Simulation summary

Formula	Symmetry	Theory	Unit-cell volume (Z = 4) [Å³]
LuMg2La	Fm-3m	WC	437.0